HSE06 gives CsRb2LiO2 (Pnnm) a calculated smallest direct gap of 3.19 eV and a bandgap calculated with spin–orbit coupling (SOC) of 3.04 eV.
r²SCAN predicts that Cu4PtPd (Cmcm) has a n(Pd 4d) per atom summed over filled states of 9.5, a mean energy of the filled palladium 4d states measured from the Fermi level of -2.80 eV, a n(Pt 5d) per atom summed over filled states of 9.3, a mean energy of the filled platinum 5d states measured from the Fermi level of -3.04 eV, a n(Cu 3d) per atom summed over filled states of 9.8 and a mean energy of the filled copper 3d states measured from the Fermi level of -2.43 eV.